When C4H12I3O2S2Tl (C2/c, monoclinic) is calculated with r2SCAN+rVV10, the EFG tensor eigenvalue Vzz for Tl is 22.1 ×10²¹ V/m², the EFG asymmetry (Tl) is 0.13, the EFG tensor eigenvalue Vzz for O is 16.4 ×10²¹ V/m², the EFG asymmetry (O) is 0.13, the O NQCC (absolute value) is 10.1 MHz and the highest ν_NQR(O) is 3.03 MHz.